Zr12Ir2Te3Se (P-6, hexagonal)
functional: DFT (PBEsol)
volume of the unit cell (18 atoms): 372.8 Å³